Q: What does hybrid DFT (HSE06) give for Ta3Nb4 (I4/mmm)?
A: The unit cell volume is 251.0 Å³ and the number of formula units Z is 2.